| formula | symmetry | theory | result | experimental value |
|---|---|---|---|---|
| Rb2S3(110) [Cmc21]/Si(100) [Fd-3m], coincidence cell 2 | - | r²SCAN+rVV10 with HSE06 band edges | valence band offset of Rb2S3 with respect to Si -0.631 eV; conduction band offset of Rb2S3 with respect to Si 0.648 eV | - |
| MgThSe3 | Cmcm | r²SCAN | density 6.68 g/cm³; decomposition energy ΔEd (compound minus competing phases) 10 meV per atom; E_coh per atom 4.86 eV atom⁻¹ | - |
| HgCrBr3 | R-3 | HSE06 | calculated VBM–CBM gap 0.80 eV | - |
| vysotskite (PdS) | P42/m | r²SCAN | E_f -0.46 eV atom⁻¹ | formation enthalpy -75 kJ/mol |